SrPdSb2 in Cmcm by r2SCAN+rVV10 → Bader volume averaged over Sr sites 20.5 Å³, Bader volume averaged over Pd sites 22.7 Å³, Bader volume averaged over Sb sites 31.6 Å³
Pt9MnHf2 in P4/mmm, no. 123 by DFT-r2SCAN → EFG asymmetry (Hf) 0.00, principal component of the electric field gradient at the manganese site 0.45 ×10²¹ V/m², EFG asymmetry (Mn) 0.00
Ca3Mg2Au2P4 in P-3m1 by DFT-r2SCAN → Bader volume averaged over Ca sites 13.7 Å³, Bader volume averaged over Mg sites 6.5 Å³, Bader volume averaged over Au sites 25.1 Å³, Bader volume averaged over P sites 32.2 Å³
Ti2Ni3 in C2/m by DFT-PBEsol → electron-phonon resistivity at 300 K 71.0 micro-ohm cm
Mn2NbC2 in R-3m, no. 166 by DFT-r2SCAN → E_f -0.23 eV atom⁻¹
PdTb2BaO5 in P4/mbm, no. 127 by DFT-r2SCAN → position of the strongest infrared absorption band 602 cm-1, intensity of the strongest infrared line 1410 km/mol, summed IR intensity ΣI_IR 6917 km/mol, highest polar longitudinal optical phonon frequency 707 cm-1
AuRhNiSc in Pmmm, no. 47 by DFT-r2SCAN → elastic constant C44 94.7 GPa, elastic constant C55 108 GPa, elastic constant C66 95.2 GPa
CdTeAt in C2/m by r2SCAN+rVV10 → smallest tellurium–tellurium separation d_min 2.81 Å, distance between the nearest cadmium and tellurium atoms 2.83 Å, distance between the nearest cadmium and astatine atoms 2.92 Å